Calculations on rhombohedral InAl3AsSb3 in R3m with GGA-PBEsol yield a unit cell volume (hexagonal axes) of 689.3 Å³ and a number of atoms in the cell of 24. With PET-OMAD-S+D3(BJ) (machine-learned potential), we obtain for Ga2Se3 in C2/m a volume of the unit cell of 458.7 Å³, a number of formula units Z of 4 and a volume per atom of 22.93 Å³.